DFT results

r2SCAN meta-GGA gives LaNiRhIn2 (P4/nmm) a maximum ρλ over the transport axes of 25.4 ×10⁻¹⁶ Ω m².

r2SCAN meta-GGA predicts that BaMg3Pt2 (C2/m, No. 12) has a maximum ρλ over the transport axes of 33.3 ×10⁻¹⁶ Ω m².